First-principles data

* Al2Fe3Ti [P4/mmm, no. 123]: r2SCAN energy above hull 90 meV/atom, cohesive energy 4.52 eV/atom, density 6.05 g/cm³
* Pb5I2F8 [R3m, no. 160]: r2SCAN+rVV10 energy above hull 48 meV/atom, cohesive energy 3.89 eV/atom, density 8.03 g/cm³, formation energy with spin-orbit coupling -2.064 eV/atom
* KSb2 [C2/m, no. 12]: r2SCAN+rVV10 energy above hull 0.0 meV/atom, cohesive energy 2.56 eV/atom, density 4.46 g/cm³, formation energy with spin-orbit coupling -0.390 eV/atom
* Cs2IF7 [C2/c]: r2SCAN energy above hull 0.0 meV/atom, cohesive energy 3.13 eV/atom, density 4.54 g/cm³, formation energy with spin-orbit coupling -2.243 eV/atom